formula, space group, theory, result
Ga5Ni6Pa3, #71, r2SCAN meta-GGA, unit-cell volume 431.2 Å³; number of atoms in the cell 28; volume per atom 15.40 Å³
HgLiPS4, #82, r2SCAN meta-GGA, cell volume V 331.0 Å³; number of atoms in the cell 14
Al3CoPt2Ti3, #189, mBEEF, unit cell volume (Z = 1) 133.2 Å³
Sn4YYb, #38, r2SCAN meta-GGA, conventional cell volume 315.1 Å³; number of atoms in the cell 12; volume per atom 26.26 Å³
Co2Se3, P21/m, DFT (PBEsol), volume of the unit cell 162.3 Å³; number of formula units Z 2
ScAgRa2O4, #123, r2SCAN meta-GGA, volume of the unit cell (Z = 1) 148.0 Å³
Sn7Si5, #6, MS-PBEl, cell volume V 338.6 Å³; number of atoms in the cell 12; volume per atom 28.22 Å³
Ca2CmO4, Pbam, r2SCAN meta-GGA, volume of the conventional unit cell (14 atoms) 199.6 Å³
Ti2PtNiSi2, P21/m, SevenNet-l3i5 (machine-learned potential), conventional cell volume 169.3 Å³; number of formula units Z 2
Au4SrBaO8, #82, r2SCAN meta-GGA, unit cell volume (28 atoms) 411.6 Å³
PtMgSi, #216, DFT (PBEsol), cell volume (Z = 4) 207.2 Å³
Mn5NiSn2N2, I4/mmm, SevenNet-l3i5 (machine-learned potential), unit cell volume (20 atoms) 237.4 Å³
La2NiIr4As3, P-4m2, r2SCAN meta-GGA, unit cell volume 181.6 Å³; number of formula units Z 1; volume per atom 18.16 Å³
Fe5B2As, I4/mcm, r2SCAN meta-GGA, conventional cell volume (32 atoms) 330.2 Å³
Ir3La, #166, RPBE, unit-cell volume (hexagonal axes) 688.7 Å³; number of atoms in the cell 36; volume per atom 19.13 Å³
HgK2Se2, #12, r2SCAN+rVV10, cell volume V 358.2 Å³; number of atoms in the cell 10
Cu2WTi, #25, DFT (PBE), conventional cell volume 57.57 Å³; number of formula units Z 1
GaSiGe2C3N, #6, HISS+SOC, conventional cell volume (8 atoms) 89.00 Å³
ZnHg3S3Se, #6, r2SCAN meta-GGA, volume of the conventional unit cell 201.6 Å³; number of atoms in the cell 8
La2AgO3H, #71, SevenNet-l3i5 (machine-learned potential), cell volume (Z = 2) 207.6 Å³
Na2BaW2O8, P-3, r2SCAN meta-GGA, unit cell volume (13 atoms) 266.1 Å³
GaRu3GeAs, #38, r2SCAN meta-GGA, volume of the unit cell 164.0 Å³; number of formula units Z 2
KSiBO4, #173, DFT (PBE), unit-cell volume 168.4 Å³; number of atoms in the cell 14
Cu2ScGeSi, #107, r2SCAN meta-GGA, volume of the unit cell 150.4 Å³; number of formula units Z 2; volume per atom 15.04 Å³
AlCuV2, #123, DFT (PBEsol), unit cell volume (Z = 1) 51.49 Å³
trirutile Ta2ZnO6, -, r2SCAN+D4, unit cell volume 205.2 Å³; number of atoms in the cell 18; volume per atom 11.40 Å³
Au9K2Rb2, #166, r2SCAN meta-GGA, conventional cell volume (hexagonal axes) 991.0 Å³; number of formula units Z 3; volume per atom 25.41 Å³
SnAg2Mg, #123, r2SCAN meta-GGA, unit cell volume (4 atoms) 77.48 Å³
AlY2TeSeBr3Cl2, #27, r2SCAN meta-GGA, unit cell volume 1367 Å³; number of atoms in the cell 40
B20 RuGe, P213, DFT (PBEsol), cell volume V (Z = 4) 112.7 Å³
CO2 phase I, -, r2SCAN+D3(BJ), unit-cell volume 162.3 Å³; number of atoms in the cell 12; volume per atom 13.53 Å³
BaNiSc2S4, Cmcm, r2SCAN meta-GGA, volume of the conventional unit cell 642.9 Å³; number of formula units Z 4; volume per atom 20.09 Å³